| Crystal | Symmetry | Case | Theory | Result |
|---|---|---|---|---|
| NbAu2CuTe4 | #111 | temperature: 600, bands: hse06, carriers: electrons, doping: 19 | AMSET without the carriers' screening of phonons (r2SCAN's bands fitted to HSE06's, with spin-orbit coupling) | n-type carrier mobility at 600 K computed with AMSET 24 cm2/V·s; μe (AMSET, 600 K, second-best axis) 19 cm2/V·s; relative contribution of polar optical phonons to electron scattering in the pure crystal at 600 K 84 %; intrinsic electron–polar-phonon scattering rate at 600 K 45.7 per ps; μe (n = 10¹⁹ cm⁻³, 600 K, AMSET) 17 cm2/V·s; electrical conductivity at an electron concentration of 10¹⁹ cm⁻³ and 600 K (AMSET) 27 S/cm |
| La2PbTe4 | #122 | - | AMSET without the carriers' screening of phonons (r2SCAN's bands fitted to HSE06's, with spin-orbit coupling) | n-type carrier mobility at 600 K computed with AMSET 10 cm2/V·s; AMSET-calculated power factor (PF) at 600 K, maximised over electron concentration 4.4 μW/(cm K²); S (AMSET, ne = 10¹⁹ cm⁻³, T = 600 K) -364 μV K⁻¹; zT_max (n-type, 600 K, assumed κ_lat) 0.23; μe (AMSET, 600 K, second-best axis) 5 cm2/V·s; intrinsic electron–polar-phonon scattering rate at 600 K 280.4 per ps |
| ordered ZnTe0.5Se0.5 | #160 | - | AMSET without the carriers' screening of phonons (r2SCAN's bands fitted to HSE06's, with spin-orbit coupling) | n-type carrier mobility at 600 K computed with AMSET 160 cm2/V·s; AMSET-calculated power factor (PF) at 600 K, maximised over electron concentration 4.8 μW/(cm K²); S (AMSET, ne = 10¹⁹ cm⁻³, T = 600 K) -159 μV K⁻¹; zT_max (n-type, 600 K, assumed κ_lat) 0.24; μe (AMSET, 600 K, second-best axis) 164 cm2/V·s; intrinsic electron–polar-phonon scattering rate at 600 K 67.2 per ps |
| Ba3AsP2 | P-62m | - | AMSET without the carriers' screening of phonons (r2SCAN's bands fitted to HSE06's, with spin-orbit coupling) | n-type carrier mobility at 600 K computed with AMSET 19 cm2/V·s; AMSET-calculated power factor (PF) at 600 K, maximised over electron concentration 7.3 μW/(cm K²); S (AMSET, ne = 10¹⁹ cm⁻³, T = 600 K) -306 μV K⁻¹; zT_max (n-type, 600 K, assumed κ_lat) 0.23; μe (AMSET, 600 K, second-best axis) 8 cm2/V·s; intrinsic electron–polar-phonon scattering rate at 600 K 188.1 per ps |